compound & space group & functional & result \\
\hline
trigonal NpCdKBr$_6$ & P$\bar{3}$1c, #163 & r2SCAN+U & nearest-neighbour Cd–Br distance 2.80 Å; nearest-neighbour Np–Br distance 2.92 Å; nearest-neighbour K–Br distance 3.31 Å \\
Rb3Ag3P2 & R-3m & r2SCAN+rVV10 & nearest-neighbour Ag–P distance 2.45 Å; nearest-neighbour Rb–P distance 3.35 Å; shortest Rb–Rb distance 3.83 Å \\
monoclinic RhGeTe & P2$_1$/c, #14 & r²SCAN & nearest-neighbour Rh–Ge distance 2.45 Å; nearest-neighbour Rh–Te distance 2.68 Å \\
hexagonal AuSc$_3$C$_2$ & P6$_3$/mmc, #194 & r²SCAN & nearest-neighbour Sc–C distance 2.21 Å; nearest-neighbour Sc–Au distance 2.98 Å \\
monoclinic Yb$_3$Cu$_3$Te$_4$O$_{12}$Cl$_6$ & P2/c, #13 & r2SCAN+rVV10 & nearest-neighbour Te–O distance 1.88 Å; nearest-neighbour Cu–O distance 1.97 Å; nearest-neighbour Cu–Cl distance 2.18 Å; nearest-neighbour Yb–O distance 2.21 Å \\
triclinic Ti$_2$MgO$_4$ & P1, #1 & r2SCAN+U & nearest-neighbour Ti–O distance 1.84 Å; nearest-neighbour Mg–O distance 1.96 Å \\
trigonal MnGd$_6$Si$_2$S$_{14}$ & P3, #143 & r²SCAN & nearest-neighbour Si–S distance 2.09 Å; nearest-neighbour Mn–S distance 2.56 Å; nearest-neighbour Gd–S distance 2.77 Å \\
monoclinic CrCsP$_2$TeS$_6$ & C2, #5 & r2SCAN+rVV10 & nearest-neighbour P–S distance 2.02 Å; nearest-neighbour Cr–S distance 2.42 Å; nearest-neighbour P–Te distance 2.50 Å; nearest-neighbour Cs–S distance 3.63 Å \\
rhombohedral CuPtBa$_6$ & R$\bar{3}$, #148 & r²SCAN & nearest-neighbour Ba–Pt distance 3.15 Å; nearest-neighbour Ba–Cu distance 3.28 Å \\
monoclinic NpUCe$_2$N$_4$ & P2/m, #10 & r²SCAN & nearest-neighbour U–N distance 2.36 Å; nearest-neighbour Np–N distance 2.45 Å; nearest-neighbour Ce–N distance 2.55 Å \\
orthorhombic SnGaLa$_2$ & Amm2, #38 & r²SCAN & nearest-neighbour Ga–Sn distance 2.80 Å; nearest-neighbour La–Ga distance 3.29 Å \\
monoclinic C$_{10}$H$_{18}$Al$_2$N$_2$O$_{12}$ & C2, #5 & r2SCAN+rVV10 & nearest-neighbour H–O distance 0.97 Å; nearest-neighbour H–C distance 1.09 Å; nearest-neighbour C–O distance 1.24 Å; nearest-neighbour N–C distance 1.48 Å; nearest-neighbour Al–O distance 1.84 Å \\
monoclinic Ti$_7$Al$_2$O$_{15}$ & C2/m, #12 & r2SCAN+U & nearest-neighbour Al–O distance 1.75 Å; nearest-neighbour Ti–O distance 1.85 Å \\
monoclinic Ac$_2$NI$_3$ & C2/m, #12 & r2SCAN+rVV10 & nearest-neighbour Ac–N distance 2.47 Å; nearest-neighbour Ac–I distance 3.35 Å \\
orthorhombic SnSc & Pnma, #62 & r²SCAN & nearest-neighbour Sc–Sn distance 2.91 Å \\
orthorhombic VLiRb$_2$Te$_4$ & Fddd, #70 & r2SCAN+rVV10 & nearest-neighbour V–Te distance 2.50 Å; nearest-neighbour Li–Te distance 2.73 Å; nearest-neighbour Rb–Te distance 3.71 Å \\
monoclinic NpKRb$_2$Se$_4$ & P2/m, #10 & r2SCAN+rVV10 & nearest-neighbour Np–Se distance 2.66 Å; nearest-neighbour K–Se distance 3.20 Å; nearest-neighbour Rb–Se distance 3.32 Å \\
hexagonal Rh$_6$SrSb$_3$As & P$\bar{6}$m2, #187 & r²SCAN & nearest-neighbour Rh–As distance 2.54 Å; nearest-neighbour Rh–Sb distance 2.61 Å; nearest-neighbour Sr–Sb distance 3.19 Å \\
monoclinic TiMnTe$_4$ & P2/m, #10 & r2SCAN+rVV10 & nearest-neighbour Mn–Te distance 2.73 Å; nearest-neighbour Ti–Te distance 2.75 Å \\
Zr5NbRu4 & P4/mmm & r²SCAN & nearest-neighbour Zr–Ru distance 2.81 Å; nearest-neighbour Zr–Nb distance 2.98 Å \\
tetragonal Zn$_3$Ni$_4$Fe & P4/mmm, #123 & r²SCAN & nearest-neighbour Fe–Ni distance 2.46 Å; nearest-neighbour Ni–Zn distance 2.48 Å \\
YPd5Ga2 & I4/mmm & r²SCAN & nearest-neighbour Pd–Ga distance 2.57 Å; nearest-neighbour Y–Pd distance 2.92 Å \\
monoclinic KCeCO$_7$P & P2$_1$, #4 & r²SCAN & nearest-neighbour C–O distance 1.24 Å; nearest-neighbour P–O distance 1.53 Å; nearest-neighbour Ce–O distance 2.24 Å; nearest-neighbour K–O distance 2.63 Å \\
rhombohedral GaPdBa$_2$ & R3m, #160 & r2SCAN+rVV10 & nearest-neighbour Pd–Ga distance 2.60 Å; nearest-neighbour Ba–Ga distance 3.37 Å; nearest-neighbour Ba–Pd distance 3.37 Å \\
monoclinic Au$_2$Ba$_6$O & P2$_1$/c, #14 & r²SCAN & nearest-neighbour Ba–O distance 2.72 Å; nearest-neighbour Ba–Au distance 3.27 Å \\
tetragonal CuCa$_2$F$_6$ & P4$_2$/mnm, #136 & r²SCAN & nearest-neighbour Cu–F distance 1.93 Å; nearest-neighbour Ca–F distance 2.19 Å \\
alpha-NaOH & Cmcm & r2SCAN+rVV10 & nearest-neighbour O–H distance 0.96 Å; nearest-neighbour Na–O distance 2.28 Å \\
tetragonal Ga$_9$KFr$_2$ & I$\bar{4}$m2, #119 & r²SCAN & shortest Ga–Ga distance 2.46 Å; nearest-neighbour K–Ga distance 3.62 Å; nearest-neighbour Fr–K distance 3.72 Å \\
Cr3Rh3S8 & P-1 & r²SCAN & nearest-neighbour Cr–S distance 2.34 Å; nearest-neighbour Rh–S distance 2.34 Å \\
Nb3CrMn2 & P4/mmm & r²SCAN & nearest-neighbour Nb–Mn distance 2.65 Å; nearest-neighbour Nb–Cr distance 2.67 Å \\
orthorhombic CoCaTe$_2$O$_8$ & Cmmm, #65 & r2SCAN+U & nearest-neighbour Te–O distance 1.85 Å; nearest-neighbour Co–O distance 2.07 Å; nearest-neighbour Ca–O distance 2.20 Å \\
monoclinic OsAg$_2$NaCl$_8$ & P2/m, #10 & r2SCAN+rVV10 & nearest-neighbour Os–Cl distance 2.32 Å; nearest-neighbour Ag–Cl distance 2.53 Å; nearest-neighbour Na–Cl distance 2.69 Å \\